formula	space group	system	method	remark	surface formation energy [J/m^2]
Fe₅Si(112̄0)	No. 164	7.9 Å thick	WC	doubtful: it includes the strain energy of another functional's geometry	2.84